Computed values

Cs2AgCuTe2 (space group P-6m2)
functional: HSE
volume of the unit cell (Z = 1): 217.4 Å³